Al2GaAsSb2 in #156 was studied in PET-OMat-S (machine-learned potential), where its volume of the unit cell (6 atoms) equals 167.0 Å³ and its volume per atom equals 27.84 Å³.

AgLa3SiS7 in #173 was studied in PET-OMat-S (machine-learned potential), where its volume of the unit cell equals 556.5 Å³, its number of atoms in the cell equals 24 and its volume per atom equals 23.19 Å³.